Simulation summary

α-quartz SiO2 (P3221), Zr on Si's site next to interstitial Na | hybrid DFT (HSE06) | spin magnetic moment in the +1 charge state: 0 Bohr magnetons
2H-AlN, complex formed by hafnium incorporated on the aluminum sublattice and lithium incorporated on the aluminum sublattice | hybrid DFT (HSE06) | spin magnetic moment in the +1 charge state: 2 Bohr magnetons | spin magnetic moment in the 0 charge state: 1 Bohr magnetons | spin magnetic moment in the -1 charge state: 0 Bohr magnetons
HfO$_2$ (Pca2$_1$, orthorhombic), complex formed by tantalum incorporated on the hafnium sublattice and yttrium incorporated on the hafnium sublattice | hybrid DFT (HSE06) (remark: some electrons of Ta_Hf–Y_Hf(-3) may be the host's own) | spin magnetic moment in the -3 charge state: 1 Bohr magnetons
4H-SiC, complex formed by phosphorus incorporated on the silicon sublattice and a silicon vacancy | hybrid DFT (HSE06) (remark: P_Si–v_Si can rearrange into a lower defect) | spin magnetic moment in the -1 charge state: 2 Bohr magnetons | spin magnetic moment in the -2 charge state: 1 Bohr magnetons | spin magnetic moment in the -3 charge state: 0 Bohr magnetons
ordered Hf$_{0.5}$Zr$_{0.5}$O$_2$ (Pc, monoclinic), complex formed by titanium incorporated on the hafnium sublattice and yttrium incorporated on the zirconium sublattice, an ordered alloy | hybrid DFT (HSE06) (remark: the host may rearrange around Ti_Hf–Y_Zr(+1)) | spin magnetic moment in the +1 charge state: 2 Bohr magnetons